Calculated properties

According to PBEsol, potassium azide (KN3) (space group R-3m, no. 166) has a C13 of 16.78 GPa, a C33 of 52.18 GPa, a C44 of 2.37 GPa, a Hill-averaged Poisson ratio of 0.390, a vL (polycrystal) of 3.805 km/s and a transverse wave speed cT in a polycrystalline solid of 1.615 km/s.
According to PBEsol, Li2GeI4 (space group C2/m) (remark: doubtful) has a harmonic average of the effective mass of holes over crystal directions of 0.920 m₀.
According to r2SCAN, CuAmOS (space group P4/nmm) has an EFG Vzz (Cu) of 0.59 ×10²¹ V/m², a quadrupole asymmetry parameter for copper of 0.00, a Cu quadrupolar coupling constant CQ (absolute value) of 3.15 MHz, a maximum copper nuclear quadrupole resonance (NQR) frequency of 1.57 MHz, an EFG Vzz (O) of -0.14 ×10²¹ V/m² and a quadrupole asymmetry parameter for oxygen of 0.00.
At the HSE06+SOC level, the In0.125Ga0.875As0.375Sb0.625/GaSb heterojunction (substrate: InAs(001)) shows an electron barrier from In0.125Ga0.875As0.375Sb0.625 into GaSb of 0.417 eV, a hole barrier from In0.125Ga0.875As0.375Sb0.625 into GaSb of -0.119 eV, a calculated energy gap of In0.125Ga0.875As0.375Sb0.625 of 0.313 eV and a calculated energy gap of GaSb of 0.610 eV.